Compound & Space group & Theory & Remark & Result \\
\hline
Cs2InCrCl6 & Fm-3m & DFT (r2SCAN) & not the ground state & unit-cell volume (40 atoms) 1211 Å³ \\
Zr3O3N2 & Cm & DFT (r2SCAN) & - & conventional cell volume 459.2 Å³; number of formula units Z 4 \\
SScTi & P4/nmm, No. 129 & hybrid DFT (HSE06) & - & unit cell volume (6 atoms) 107.9 Å³; volume per atom 17.98 Å³ \\
Ti2TaRh & P4/mmm & DFT (r2SCAN) & - & volume of the conventional unit cell 63.99 Å³; number of atoms in the cell 4 \\
As$_{3}$Ga$_{4}$P & P$\bar{4}$m2, No. 115 & DFT-PBEsol & - & unit cell volume 176.0 Å³; number of formula units Z 1 \\
NbO$_{5}$Ta & Cmcm, No. 63 & MACE-MPA-0 (machine-learned potential) & - & volume of the conventional unit cell 540.5 Å³; number of atoms in the cell 28 \\
Ag$_{3}$LiSc$_{4}$Se$_{8}$ & I$\bar{4}$, No. 82 & PET-OMat-S (machine-learned potential) & - & conventional cell volume 699.5 Å³; number of atoms in the cell 32 \\
Li$_{2}$NbO$_{6}$Ta & Fm$\bar{3}$m, No. 225 & DFT-PBE & - & cell volume V 495.8 Å³; number of formula units Z 4 \\